Q: What does HSE (25% exact exchange in Si, 33% in Ge) defect energies with mass action give for germanium containing 10^20.35 gallium atoms per cm³ as grown in a 10^−2.5 bar hydrogen ambient at 900 °C (remark: in holes, at the solubility limit)?
A: The log10 of the doping limit per cm³ is 20.72.

Q: What does our DFT code (r2SCAN) give for GaP, doped with 10^18.1 cm⁻³ C, grown at 1000 °C with anion share 0.2 and 10^−2 bar of hydrogen, annealed at 500 °C (remark: in holes, at the solubility limit)?
A: The log10 of the doping limit per cm³ is 16.14.

Q: What does VASP (PBEsol) give for silicon grown at 1200 °C under a hydrogen partial pressure of 10^−6 bar with boron and tin concentrations of 10^19.92 and 10^20 cm⁻³ respectively (remark: in holes, at the solubility limit)?
A: The log10 of the doping limit per cm³ is 20.24.

Task: estimate the HSE06 defect energies with mass action result for WS2, doped with 10^20.28 cm⁻³ Nb, grown at 900 °C with anion share 0 (remark: in holes, at the solubility limit).
Answer: log10 of the doping limit per cm³ 19.17

Q: What does VASP (PBEsol) give for GaAs with 25% AlAs, doped with 10^18.6 cm⁻³ Mg and 10^17.55 cm⁻³ Te, grown at 400 °C with anion share 1 and 10^−1 bar of hydrogen, annealed at 400 °C (remark: in holes, at the solubility limit)?
A: The log10 of the doping limit per cm³ is 12.52.

Q: What does HSE06 defect energies in mass action give for MoS2:Nb (N_Nb = 10^19.5 cm⁻³, T_growth = 1100 °C, anion share = 0.85) (remark: in holes, at the solubility limit)?
A: The log10 of the doping limit per cm³ is 20.67.

Task: estimate the VASP (PBEsol with hybrid band edges) result for BAs:Be (N_Be = 10^19.6 cm⁻³, T_growth = 900 °C, anion share = 0.5) (remark: in holes, at the solubility limit).
Answer: log10 of the doping limit per cm³ 19.22

Q: What does HSE (25% exact exchange, 33% in cubic BN) defect energies in mass action give for diamond (C), doped with 10^20.1 cm⁻³ B, grown at 1700 °C (remark: in holes, at the solubility limit)?
A: The log10 of the doping limit per cm³ is 18.43.

Task: estimate the VASP (PBEsol) result for hexagonal 4H-SiC with Al at a doping level of 10^19.5 cm⁻³ (growth conditions: 1600 °C, anion share 0.7) (remark: in holes, at the solubility limit).
Answer: log10 of the doping limit per cm³ 19.55

Task: estimate the DFT code (r2SCAN) result for GaAs:Zn (N_Zn = 10^20.55 cm⁻³, T_growth = 900 °C, anion share = 0.7) (remark: in holes, at the solubility limit).
Answer: log10 of the doping limit per cm³ 20.75

Task: estimate the VASP (PBEsol) result for gallium-doped Ge–50% Si alloy grown at 850 °C with a dopant concentration of 10^19.5 cm⁻³ (remark: in holes, at the solubility limit).
Answer: log10 of the doping limit per cm³ 20.63

Q: What does VASP (PBEsol) give for WSe2:As (N_As = 10^18 cm⁻³, T_growth = 600 °C, anion share = 0.5) (remark: in holes, at the solubility limit)?
A: The log10 of the doping limit per cm³ is 17.86.

Q: What does VASP (PBEsol with hybrid band edges) give for SnSe:Na (N_Na = 10^20.1 cm⁻³, T_growth = 500 °C, anion share = 1) (remark: in holes, at the solubility limit)?
A: The log10 of the doping limit per cm³ is 20.05.

Q: What does our DFT code (r2SCAN) give for MoSe2, doped with 10^20.3 cm⁻³ Nb, grown at 700 °C with anion share 0.65 (remark: in holes, at the solubility limit)?
A: The log10 of the doping limit per cm³ is 20.65.

Q: What does HSE (33% exact exchange) defect energies in mass action give for 400 °C-annealed InAs with a GaAs content of 47% and zinc doping of 10^20.11 cm⁻³ (growth conditions: 900 °C, anion share 0.65, 10^−1 bar hydrogen) (remark: in holes, at the solubility limit)?
A: The log10 of the doping limit per cm³ is 20.00.

Task: estimate the HSE (33% exact exchange) defect energies in mass action result for GaAs, doped with 10^19.55 cm⁻³ Zn, grown at 875 °C with anion share 0.45 (remark: in holes, at the solubility limit).
Answer: log10 of the doping limit per cm³ 20.01

Task: estimate the VASP (PBEsol with hybrid band edges) result for WSe2, doped with 10^18 cm⁻³ Ta and 10^19.1 cm⁻³ F, grown at 600 °C with anion share 0.7 (remark: in holes, at the solubility limit).
Answer: log10 of the doping limit per cm³ 18.43